Crystal; Symmetry; Case; Theory; Remark; Result
Mg3P2 (magnesium phosphide); P4_2/nmc, tetragonal; -; r2SCAN; -; "heat capacity C_v at 50 K 16.0 J/(mol K); heat capacity C_v at 100 K 53.5 J/(mol K); heat capacity C_v at 200 K 95.5 J/(mol K); heat capacity C_v at 298 K 110.0 J/(mol K); heat capacity C_v at 600 K 120.5 J/(mol K); heat capacity C_v at 1000 K 123.5 J/(mol K)"
Pt3Ni; R-3m; -; PBEsol+DMFT; -; γ_el 22.636 mJ/(mol K²)
CaAu2; Imma, orthorhombic; -; r2SCAN; -; "phonon entropy at 50 K 31.5 J/(mol K); phonon entropy at 100 K 67.5 J/(mol K); phonon entropy at 200 K 114.0 J/(mol K); phonon entropy at 298 K 142.8 J/(mol K); phonon entropy at 600 K 194.7 J/(mol K); phonon entropy at 1000 K 232.8 J/(mol K)"
ScRhGe; P-62m; -; PBEsol+DMFT; -; γ_el 3.039 mJ/(mol K²)
Cr2TiO5; C2/c, monoclinic; -; a learned potential, harmonic, on a structure that the potential relaxed and DFT didn't; -; "upper-to-lower edge frequency ratio of the lowest phonon band gap (machine-learning potential, 1 if no gap) 1; zero-point energy from a machine-learned potential 77.4 meV atom⁻¹; vibrational entropy at 298 K by a learned potential 114.4 J/(mol K)"
Ni2Cu3Ag3Al2; Pm, monoclinic; -; PBEsol+DMFT; -; γ_el 24.65 mJ/(mol K²)
Ti5Ru4Ir; P4/mmm, tetragonal; -; r2SCAN; -; "E above hull 15 meV atom⁻¹; cohesive energy of the solid 6.43 eV/atom; DOS at E_F 0.35 per eV per atom; bare linear specific-heat coefficient γ_b 8.3 mJ/(mol K²); theoretical density 9.58 g/cc; ΔE_f with SOC -0.852 eV/atom"
Ba4Sr5Ca3; P-1, triclinic; -; r2SCAN; -; "E above hull 0.0 meV atom⁻¹; cohesive energy of the solid 1.96 eV/atom; DOS at E_F 0.45 per eV per atom; bare linear specific-heat coefficient γ_b 12.8 mJ/(mol K²); theoretical density 2.73 g/cc"
La2YAg; I4/mmm; -; r2SCAN; -; "E above hull 42 meV atom⁻¹; cohesive energy of the solid 3.83 eV/atom; DOS at E_F 1.12 per eV per atom; bare linear specific-heat coefficient γ_b 10.60 mJ/(mol K²); theoretical density 6.39 g/cc"
Sc6Fe16Ga7; Fm-3m, cubic; -; a learned potential, quasi-harmonic to first order, at constant pressure, without any electrons' part, on a structure that the potential relaxed and DFT didn't; -; constant-pressure heat capacity at 300 K from a machine-learning potential 684 J/(mol K)
CuIn4SnS8; R3m, rhombohedral; -; r2SCAN; -; "E above hull 40 meV atom⁻¹; cohesive energy of the solid 3.53 eV/atom; DOS at E_F 0.18 per eV per atom; bare linear specific-heat coefficient γ_b 5.9 mJ/(mol K²); theoretical density 4.76 g/cc; ΔE_f with SOC -0.646 eV/atom"
TiTa3O6; R-3, rhombohedral; -; r2SCAN+U; -; "phonon entropy at 50 K 9 J/(mol K); phonon entropy at 100 K 40 J/(mol K); phonon entropy at 200 K 117 J/(mol K); phonon entropy at 298 K 186 J/(mol K); phonon entropy at 600 K 337 J/(mol K); phonon entropy at 1000 K 458 J/(mol K)"
Cr3CoNi12; P4/mmm; -; r2SCAN; -; "E above hull 32 meV atom⁻¹; cohesive energy of the solid 4.41 eV/atom; DOS at E_F 1.29 per eV per atom; bare linear specific-heat coefficient γ_b 48.6 mJ/(mol K²); theoretical density 8.73 g/cc"
amorphous Ge30Sb10Se60; -; -; r2SCAN+rVV10; a learned potential made the glass; "vibrational entropy at 300 K 4.96 k_B per atom; ZPE 26.1 meV atom⁻¹"
Sc5Co4Rh; P4/mmm; -; r2SCAN; -; "E above hull 1 meV atom⁻¹; cohesive energy of the solid 4.90 eV/atom; DOS at E_F 0.28 per eV per atom; bare linear specific-heat coefficient γ_b 6.6 mJ/(mol K²); theoretical density 5.96 g/cc"
SrAg3Au; Cmcm, orthorhombic; -; r2SCAN; -; "E above hull 61 meV atom⁻¹; cohesive energy of the solid 3.05 eV/atom; DOS at E_F 0.40 per eV per atom; bare linear specific-heat coefficient γ_b 4.70 mJ/(mol K²); theoretical density 8.84 g/cc; ΔE_f with SOC -0.285 eV/atom"
Sc3TiSn2N2; P3m1, trigonal; -; PBEsol+DMFT; -; γ_el 8.096 mJ/(mol K²)
Ca6PtAg; Amm2, orthorhombic; -; r2SCAN; -; "E above hull 12 meV atom⁻¹; cohesive energy of the solid 3.03 eV/atom; DOS at E_F 0.71 per eV per atom; bare linear specific-heat coefficient γ_b 13.36 mJ/(mol K²); theoretical density 3.47 g/cc; ΔE_f with SOC -0.390 eV/atom"
HfRuB2; Pnma; -; r2SCAN, harmonic; -; "ratio of upper to lower edge energy of the lowest-energy phonon gap with the r2SCAN meta-GGA (taken as 1 if gapless) 1.65; ZPVE (r²SCAN) 70.9 meV atom⁻¹; vibrational entropy S_vib at 298 K (r2SCAN) 79.2 J/(mol K)"
MnInAlSe4; I-4; -; r2SCAN+rVV10; -; "phonon entropy at 50 K 38.5 J/(mol K); phonon entropy at 100 K 98.0 J/(mol K); phonon entropy at 200 K 190.4 J/(mol K); phonon entropy at 298 K 253.4 J/(mol K); phonon entropy at 600 K 371.0 J/(mol K); phonon entropy at 1000 K 459.2 J/(mol K)"
Bi2OSe2; Cmc2_1, orthorhombic; -; r2SCAN+rVV10; -; "phonon entropy at 50 K 38.0 J/(mol K); phonon entropy at 100 K 88.0 J/(mol K); phonon entropy at 200 K 157.5 J/(mol K); phonon entropy at 298 K 203.5 J/(mol K); phonon entropy at 600 K 288.0 J/(mol K); phonon entropy at 1000 K 351.0 J/(mol K)"
La2Rh3IrSn4; P-4m2, tetragonal; -; r2SCAN; -; "E above hull 11 meV atom⁻¹; cohesive energy of the solid 5.21 eV/atom; DOS at E_F 0.63 per eV per atom; bare linear specific-heat coefficient γ_b 14.8 mJ/(mol K²); theoretical density 9.54 g/cc; ΔE_f with SOC -0.772 eV/atom"
μ-Nb6Co7; R-3m, rhombohedral; at 15 GPa; PBEsol+DMFT; -; γ_el 58.02 mJ/(mol K²)
Hf3V2Ga6; Pmmn, orthorhombic; -; r2SCAN; -; "E above hull 6 meV atom⁻¹; cohesive energy of the solid 4.63 eV/atom; DOS at E_F 0.41 per eV per atom; bare linear specific-heat coefficient γ_b 10.7 mJ/(mol K²); theoretical density 9.54 g/cc; ΔE_f with SOC -0.494 eV/atom"
GdCu2O4; C2/c, monoclinic; -; r2SCAN; -; "equilibrium volume at 300 K 11.23 A^3/atom; mass density at 300 K 7.36 g/cc; static bulk modulus B_0 167 GPa; bulk modulus at 0 K 163 GPa; bulk modulus at 300 K 161 GPa; heat capacity at constant pressure (T = 300 K) 138.6 J/(mol K)"
TiHfCr; Imma, orthorhombic; -; PBEsol+DMFT; -; γ_el 15.186 mJ/(mol K²)
CoPtF6; P-31c, trigonal; -; r2SCAN+U; -; "phonon entropy at 50 K 14.4 J/(mol K); phonon entropy at 100 K 49.6 J/(mol K); phonon entropy at 200 K 122.4 J/(mol K); phonon entropy at 298 K 182.4 J/(mol K); phonon entropy at 600 K 306.4 J/(mol K); phonon entropy at 1000 K 404.8 J/(mol K)"
ErCu4Al8; I4/mmm; -; r2SCAN; -; "E above hull 0.0 meV atom⁻¹; DOS at E_F 0.25 per eV per atom; bare linear specific-heat coefficient γ_b 7.8 mJ/(mol K²); theoretical density 5.48 g/cc"
TiCuSb(001) surface; I4/mmm, tetragonal; 13.4 Å film; PBEsol+DMFT; -; γ_el 6.717 mJ/(mol K²)
Fe2Co; P-3m1, trigonal; -; r2SCAN; -; "E above hull 55 meV atom⁻¹; cohesive energy of the solid 4.80 eV/atom; DOS at E_F 0.36 per eV per atom; bare linear specific-heat coefficient γ_b 2.52 mJ/(mol K²); theoretical density 8.25 g/cc"
Hf2BiSb; P4mm; -; r2SCAN; -; "E above hull 85 meV atom⁻¹; cohesive energy of the solid 4.75 eV/atom; DOS at E_F 0.58 per eV per atom; bare linear specific-heat coefficient γ_b 5.48 mJ/(mol K²); theoretical density 11.32 g/cc; ΔE_f with SOC -0.360 eV/atom"
Ti2Si; I4/mcm, tetragonal; -; first-order quasi-harmonic phonons in HSE06 (with r2SCAN's k-mesh correction); -; "orientationally averaged CLTE at T = 300 K calculated with HSE06 7.4 ppm/K; average linear CTE (300–1000 K, HSE06) 8.3 ppm/K; HSE06 Grüneisen parameter γ at 300 K 1.46; HSE06 thermal pressure coefficient at 300 K 3.44 MPa/K; Reuss bulk modulus B_R at 300 K (HSE06) 152.5 GPa; isobaric molar heat capacity at 300 K using the HSE06 hybrid functional 65.7 J/(mol K)"